DFT results

Y3AlC [Pm-3m]
functional: r2SCAN
remark: only rough, in a semimetal
ratio of the second-greatest to the greatest of the three principal plasma energies: 1